First-principles data

According to DFT-PBEsol, MnGe4S5 [I4] (remark: not the ground state) has a magnetization M of 0.50 μB per atom.
According to r2SCAN+rVV10, 4H-niobium diselenide has a magnetization M of 0.29 μB per atom.